DFT results

| crystal | symmetry | functional | remark | net magnetic moment per f.u. [Bohr magnetons] |
|---|---|---|---|---|
| FeCoAlSi | F-43m | DFT-PBEsol | - | 0.00 |
| Tl2MgCr3F12 | #166 | r2SCAN+U | - | 10.00 |
| NpGa6 | P4/nbm | DFT-r2SCAN | - | 0.00 |
| FeCo3 | Pmm2 | TPSS | another spin order may be lower | 7.20 |
| Bi2TaOsO8 | I-4 | revPBE | another spin order may be lower | 0.85 |
| Ti3Co8ZnSi4 | Pm-3m | DFT-r2SCAN | - | 6.00 |
| Gd2Si2O7 | C2/m | DFT-r2SCAN | - | 0.00 |
| Tl6MgO4 | R3 | r2SCAN+rVV10 | - | 0.00 |
| La4Ag6O4Se5 | #139 | DFT-PBE | - | 0.00 |
| BeAl5C2N3 | #160 | r2SCAN+rVV10 | - | 0.00 |
| MnCoSi | #62 | DFT-r2SCAN | - | 3.95 |
| MgCo2Cl6 | #58 | r2SCAN+U+rVV10 | - | 0.00 |
| Ca2IrGaO6 | C2/m | WC | other calculations of this phase find no net moment | 1.68 |
| Chevrel-phase SrMo6Se8 | - | DFT-r2SCAN | - | 0.00 |
| Fe6BSiGe | #174 | DFT-r2SCAN | another spin order may be lower | 13.55 |
| CuFeRhS4 | #91 | DFT-r2SCAN | - | 0.00 |